r²SCAN predicts that rhombohedral Pt₂SiSr (R3̄m) has a r2SCAN square-wire resistivity ρ (w = 8 nm, T = 300 K) of 17.4 uOhm cm.